Tl₂₄Hg₇BeBr₄₀ (No. 119), (101) facet; r2SCAN (remark: perhaps lowered by a distortion); surface energy γ: 0.15 J m⁻²